Mg4Zr4ZnCd in #65 by MACE-MPA-0 (machine-learned potential) → cell volume 425.1 Å³, number of formula units Z 2
LaRhNiAl2 in #129 by r2SCAN+rVV10 → volume of the conventional unit cell 179.9 Å³, number of atoms in the cell 10
Sr4CaYCu4Co2O14 in C2/m by r2SCAN+U → cell volume V 670.8 Å³, number of formula units Z 2, volume per atom 12.90 Å³
VAu2 in #63 by MACE-MPA-0 (machine-learned potential) (remark: doubtful) → conventional cell volume (Z = 4) 200.9 Å³
cubic CsCdCl3 in Pm-3m by RPBE → unit cell volume 157.2 Å³, number of atoms in the cell 5
Pb7Fe7F34 in #2 by r2SCAN+U → unit-cell volume 684.0 Å³, number of atoms in the cell 48
Co4Sn in #166 by DFT (PBEsol) → unit-cell volume (hexagonal axes) 193.4 Å³, number of atoms in the cell 15
GdN in Fm-3m by revPBE → cell volume 125.9 Å³, number of atoms in the cell 8
Hf3Mo2CrN6 in #156 by SevenNet-l3i5 (machine-learned potential) (remark: not the ground state) → conventional cell volume 129.9 Å³, number of atoms in the cell 12, volume per atom 10.83 Å³
La2Ni2In3 in #12 by r2SCAN meta-GGA → unit cell volume 315.6 Å³, number of atoms in the cell 14
MgCuSi in #129 by DFT (PBEsol) → unit cell volume (6 atoms) 93.29 Å³, volume per atom 15.55 Å³
caesium bismuthide in #225 by r2SCAN+D3(BJ) → unit cell volume (Z = 4) 799.4 Å³, volume per atom 49.97 Å³